{"compound": "TiMo4Ge3", "space_group": "I4/mmm", "method": "PET-OMat-S (machine-learned potential)", "unit-cell volume (16 atoms) [Å³]": 245.9}
{"compound": "Mg3CaLi9", "space_group": "C2/m", "method": "DFT (r2SCAN)", "volume of the unit cell (Z = 2) [Å³]": 606.1}
{"compound": "YCdCsF6", "space_group": "P312", "method": "r²SCAN+D3(BJ)-ATM+SOC", "conventional cell volume (9 atoms) [Å³]": 193.8}
{"compound": "SrZnCdGeSi", "space_group": "C2", "method": "hybrid DFT (HSE06)", "cell volume [Å³]": 217.2, "number of atoms in the cell": 10, "volume per atom [Å³]": 21.72}
{"compound": "Al2InPd2", "space_group": "C2/m", "method": "DFT (PBEsol)", "conventional cell volume (Z = 2) [Å³]": 172.4}
{"compound": "Mo4AlGeC2", "space_group": "P-6m2", "method": "DFT (r2SCAN)", "conventional cell volume (Z = 1) [Å³]": 106.2}
{"compound": "TiSbTe2", "space_group": "P-3m1", "method": "r²SCAN+D4", "volume of the conventional unit cell (8 atoms) [Å³]": 233.8, "volume per atom [Å³]": 29.23}
{"compound": "HfKCl3", "space_group": "P6_3/mmc", "method": "TM", "cell volume V (10 atoms) [Å³]": 248.9, "volume per atom [Å³]": 24.89}
{"compound": "Ga3Co4Mg", "space_group": "R-3m", "method": "DFT (r2SCAN)", "unit cell volume (hexagonal axes, 24 atoms) [Å³]": 290.2}
{"compound": "La4Zn4Al3In", "space_group": "Pm", "method": "MACE-MPA-0 (machine-learned potential)", "unit cell volume [Å³]": 288.7, "number of atoms in the cell": 12}
{"compound": "Al5Ti6Ca7", "space_group": "P-4m2", "method": "DFT (r2SCAN)", "unit cell volume (36 atoms) [Å³]": 976.7}
{"compound": "La2Zr2O7", "space_group": "Fd-3m", "method": "DFT (r2SCAN)", "unit cell volume (Z = 8) [Å³]": 1265}